First-principles data

Q: What does r²SCAN+rVV10 with dielectric-dependent hybrid r²SCAN band edges give for GaAs(110) [F-43m]/ZnSe(110) [F-43m]?
A: The barrier height for holes going from GaAs to ZnSe is 1.18 eV.
When the interface of GaAs with ZnSe is measured, the valence band offset is 0.94 eV (GaAs's edge is the higher, (110) face, ZnSe grown on GaAs, XPS).

Task: estimate the r²SCAN+rVV10 with HSE06 band edges result for F-43m AlAs(100) on F-43m CuBr(100), fit 2 (remark: not checked against measurements).
Answer: barrier height for holes going from AlAs to CuBr -0.29 eV and barrier height for electrons going from CuBr to AlAs -0.50 eV

Task: estimate the r²SCAN+rVV10 with HSE06 band edges result for CuInS2(110) [I-42d]/Sb2S3(100) [Pnma].
Answer: barrier height for holes going from CuInS2 to Sb2S3 0.61 eV and barrier height for electrons going from Sb2S3 to CuInS2 0.01 eV

Q: What does r²SCAN+rVV10 with HSE06 band edges give for SiC(110) [F-43m]/CeO2(110) [Fm-3m]?
A: The barrier height for holes going from SiC to CeO2 is 1.73 eV and the barrier height for electrons going from CeO2 to SiC is 0.481 eV.

Q: What does r²SCAN+rVV10 with HSE06 band edges give for NbRuSb(100) [F-43m]/Ba5Sb4(100) [Cmce]?
A: The barrier height for holes going from NbRuSb to Ba5Sb4 is -0.18 eV and the barrier height for electrons going from Ba5Sb4 to NbRuSb is 0.10 eV.

Task: estimate the r²SCAN+rVV10 with HSE06 band edges result for Rb2PtCl6(110) [Fm-3m]/Si(110) [Fd-3m], coincidence cell 2.
Answer: barrier height for holes going from Rb2PtCl6 to Si -1.59 eV and barrier height for electrons going from Si to Rb2PtCl6 0.313 eV

Task: estimate the r²SCAN+rVV10 with HSE06 band edges result for P3121 Te(10-10) on P-421m BaSe3(001), fit 2.
Answer: barrier height for holes going from Te to BaSe3 1.46 eV and barrier height for electrons going from BaSe3 to Te 0.0135 eV

Q: What does r²SCAN+rVV10 with HSE06 band edges give for IrF3(10-14) [R-3c]/HfO2(110) [Pca2_1]?
A: The barrier height for holes going from IrF3 to HfO2 is 1.63 eV and the barrier height for electrons going from HfO2 to IrF3 is -1.18 eV.